DFT results

KYb(NH2)4 in C2/c was studied in r²SCAN, where its formation energy relative to the convex hull equals 0.0 meV per atom, its crystal binding energy relative to isolated atoms equals 3.47 eV/atom, its ρ equals 3.06 g cm⁻³ and its E_form (SOC) equals -0.565 eV/atom.
Within r²SCAN, ScAlN2 in Pmc21 is found to have a formation energy relative to the convex hull of 197 meV per atom, a crystal binding energy relative to isolated atoms of 6.01 eV/atom and a ρ of 3.42 g cm⁻³.
Cd3 K1 Na1 O4 in Cm, monoclinic was studied in r²SCAN, where its formation energy relative to the convex hull equals 19 meV per atom, its crystal binding energy relative to isolated atoms equals 3.11 eV/atom and its ρ equals 5.12 g cm⁻³.
Within r²SCAN, La6YAg2 in C2/m is found to have a formation energy relative to the convex hull of 7 meV per atom, a crystal binding energy relative to isolated atoms of 3.84 eV/atom and a ρ of 6.42 g cm⁻³.